{"compound": "WSi2(001) (I4/mmm) on Bi2MgO6(100) (P4_2/mnm)", "method": "r2SCAN+rVV10", "remark": "this method failed a lab check: work of separation", "work of separation [J/m²]": 4.18}
{"compound": "HgO2Pt", "space_group": "#166", "method": "DFT-HSE06", "calculated band gap with spin-orbit coupling [eV]": 0.00}
{"compound": "Cs6Fe2O5", "space_group": "#8", "method": "r2SCAN+U+rVV10", "elastic constant (C11) [GPa]": 56.6, "elastic constant (C12) [GPa]": 26.2, "elastic constant (C13) [GPa]": 25.5, "elastic constant (C22) [GPa]": 53.7, "elastic constant (C23) [GPa]": 20.5, "elastic constant (C33) [GPa]": 50.4}
{"compound": "ZnV3O7", "space_group": "P-1", "system": "at 300 K", "method": "r2SCAN+U", "lattice thermal conductivity [W/(m K)]": 2.4, "isotopically pure lattice thermal conductivity [W/(m K)]": 2.4, "lattice thermal conductivity in 100 nm grains [W/(m K)]": 2.1, "lattice thermal diffusivity [mm²/s]": 0.88, "isochoric heat capacity [MJ/(m³ K)]": 2.73, "heat capacity weighted anharmonic linewidth percent of frequency": 5.5}
{"compound": "Au2NpRb2Te4", "space_group": "#12", "method": "DFT-HSE06", "calculated band gap [eV]": 0.00}
{"compound": "Ag2Sc2HfS6", "space_group": "P-31m", "system": "holes", "method": "HSE06+SOC", "Seebeck coefficient at 900 K (doping 1e+18 per cm³) [μV/K]": 731, "Seebeck coefficient at 900 K (doping 1e+19 per cm³) [μV/K]": 533, "Seebeck coefficient at 900 K (doping 1e+20 per cm³) [μV/K]": 336, "Seebeck coefficient at 900 K (doping 1e+21 per cm³) [μV/K]": 143}
{"compound": "Bi5GePt3", "space_group": "#157", "method": "r2SCAN+rVV10", "colour CIELAB (L*)": 83, "colour CIELAB (a*)": -2, "colour CIELAB (b*)": 1, "colour CIELAB (C*)": 2}
{"compound": "C6CdCs2FeN6", "space_group": "#225", "system": "holes", "method": "r2SCAN+SOC", "remark": "The holes are so heavy that they may hop rather than move in bands, which the calculation assumes", "highest power factor over relaxation time (300 K) [×10¹⁰ W/(m K² s)]": 11, "highest power factor over relaxation time (600 K) [×10¹⁰ W/(m K² s)]": 11, "highest power factor over relaxation time (900 K) [×10¹⁰ W/(m K² s)]": 9.0}
{"compound": "MgAgAuGa", "space_group": "F-43m", "method": "DFT-r2SCAN", "shear modulus [GPa]": 21.5, "Young's modulus [GPa]": 60.1, "Poisson ratio": 0.39, "density [g/cm³]": 9.80, "hydrostatic bulk modulus [GPa]": 95.1, "universal anisotropy index": 7.6}
{"compound": "Rh2Ta3V3", "space_group": "#25", "method": "DFT-r2SCAN", "states at Fermi level with spin-orbit coupling [per eV per atom]": 0.53, "cohesive energy with spin-orbit coupling [eV/atom]": 6.17}
{"compound": "AsCuNa2", "space_group": "#63", "method": "r2SCAN shifted to the HSE06 gap", "calculated onset above band gap [eV]": 0.34, "onset of direct absorption at 10 per μm [eV]": 1.72, "direct absorption at 589 nm [per μm]": 28, "efficiency of an ideal solar cell 0.5 μm thick by direct absorption [%]": 25.4}
{"compound": "Au4La2Si3Zn", "space_group": "#115", "method": "DFT-r2SCAN", "wavelength (dip in reflectance) [nm]": 740, "reflectance (dip in reflectance) [%]": 45}
{"compound": "Ga2AsP(100) (P-4m2) [zincblende (110)]/MgAl2O4(110) (Fd-3m) heterojunction", "method": "r2SCAN+rVV10 with HSE06 band edges", "valence offset (film less substrate) [eV]": 3.86, "conduction offset (film less substrate) [eV]": -1.65}
{"compound": "ordered Ba0.5Sr0.5Ge2As2", "space_group": "#10", "method": "r2SCAN+rVV10", "lattice constant a [Å]": 6.972, "lattice constant b [Å]": 4.035, "lattice constant c [Å]": 8.996, "density [g/cm³]": 5.533, "mean distance to the nearest neighbour [Å]": 2.720, "β of the conventional cell [°]": 104.9}
{"compound": "BaO3Sc", "space_group": "#221", "method": "DFT-HSE06", "calculated band gap [eV]": 0.00}
{"compound": "iron(III) titanate", "space_group": "#63", "method": "Meep, on r2SCAN+U with the gap of HSE06", "wire-grid extinction ratio at 365 nm [dB]": 0.5, "wire-grid transmittance at 365 nm [%]": 96}
{"compound": "AlGa2Y6", "space_group": "#189", "method": "DFT (LDA)", "calculated band gap [eV]": 0.00}
{"compound": "AlPd", "space_group": "#59", "method": "DFT (LDA)", "density of states within about 0.2 eV of the Fermi level [states/eV per atom]": 0.482, "mean Fermi velocity [10⁵ m/s]": 6.359}
{"compound": "MgMnRu2C", "space_group": "P4/mmm", "method": "DFT-r2SCAN", "elastic constant (C11) [GPa]": 417, "elastic constant (C12) [GPa]": 116, "elastic constant (C13) [GPa]": 82.0, "elastic constant (C33) [GPa]": 302, "elastic constant (C44) [GPa]": 69.5, "elastic constant (C66) [GPa]": 118}
{"compound": "Al7Au2Ba3", "space_group": "#166", "method": "DFT-r2SCAN", "mean Bader charge (Ba) [e]": 1.07, "mean Bader charge (Au) [e]": -2.13, "mean Bader charge (Al) [e]": 0.15}
{"compound": "nickel tantalate", "space_group": "#136", "method": "r2SCAN+U shifted to the HSE06 gap", "refractive index at long wavelengths": 2.19, "electronic permittivity": 4.78, "refractive index at 589 nm": 2.25, "birefringence at long wavelengths": 0.086, "birefringence at 589 nm": 0.088, "Abbe number": 26}
{"compound": "Ho2O2S", "space_group": "P-3m1", "method": "DFT-r2SCAN", "electronic permittivity by r2SCAN": 4.77}
{"compound": "Si2Ti2V", "space_group": "#127", "method": "MS-PBEl", "formation energy [eV per atom]": -0.68}
{"compound": "Al3Cu2Ir2Ru3", "space_group": "#2", "system": "neutral vacant ruthenium site (Va(Ru)) (8-fold site), calculated in a cell of 30 atoms", "method": "vdW-DF3-opt2", "density of states within about 0.4 eV of the Fermi level [states/eV per atom]": 0.856}